DFT results

## TlLaO$_{2}$ (P-3m1)
r2SCAN results
net spin moment: 0.0 μB per atom

## LiSb$_{2}$AsO$_{8}$ (Cmmm)
r2SCAN+rVV10 results
net spin moment: 0.0 μB per atom